| crystal | space group | theory | result |
|---|---|---|---|
| AlBNP | P-6m2 | PBE+D3(BJ) | unit cell volume 56.25 Å³; number of atoms in the cell 4; volume per atom 14.06 Å³ |
| niobium arsenide | P4/nmm | DFT-r2SCAN | unit cell volume (4 atoms) 69.96 Å³ |